r²SCAN gives B2 TiRu in Pm-3m a unit cell volume (2 atoms) of 28.83 Å³ and a volume per atom of 14.41 Å³.
LDA gives Nb2TiMo in P4/mmm a unit cell volume of 64.53 Å³ and a number of atoms in the cell of 4.